Computed values

formula  symmetry  functional  C46 [GPa]
zinc tin oxide (Zn2Sn3O8)  C2/m  r²SCAN  -32.6